formula  space group  case  method  result
LuCoC  P42/mmc  double counting: fixed, bands: pbesol, kelvin: 600  PBEsol+DMFT at 600 K with a fixed double counting, paramagnetic  DMFT-calculated electronic gap of the paramagnet 0.0 eV; DMFT mass enhancement 1/Z 1.94; DMFT electronic specific heat coefficient per formula unit 11.4 mJ/(mol K²); largest persistent on-site moment along one axis in the paramagnetic DMFT solution 0.54 Bohr magnetons; maximum DMFT instantaneous local moment √⟨m_z²⟩ 1.52 Bohr magnetons
L12 MnPt3  -  -  r2SCAN+DMFT at 600 K with a fixed double counting, paramagnetic  DMFT-calculated electronic gap of the paramagnet 0.0 eV; maximum DMFT instantaneous local moment √⟨m_z²⟩ 4.03 Bohr magnetons; largest persistent on-site moment along one axis in the paramagnetic DMFT solution 3.90 Bohr magnetons
Fe6 Ga1 In7 O21  P6_3/m, #176  double counting: following, kelvin: 600  PBEsol+DMFT at 600 K, paramagnetic  DMFT-calculated electronic gap of the paramagnet 2.7 eV; largest persistent on-site moment along one axis in the paramagnetic DMFT solution 4.69 Bohr magnetons; maximum DMFT instantaneous local moment √⟨m_z²⟩ 4.71 Bohr magnetons
Ra1 Sb2 Ti2  I4/mmm, #139  double counting: fixed, bands: pbesol, kelvin: 600  PBEsol+DMFT at 600 K with a fixed double counting, paramagnetic  DMFT-calculated electronic gap of the paramagnet 0.0 eV; DMFT mass enhancement 1/Z 1.66; DMFT electronic specific heat coefficient per formula unit 28.6 mJ/(mol K²); largest persistent on-site moment along one axis in the paramagnetic DMFT solution 0.69 Bohr magnetons; maximum DMFT instantaneous local moment √⟨m_z²⟩ 1.77 Bohr magnetons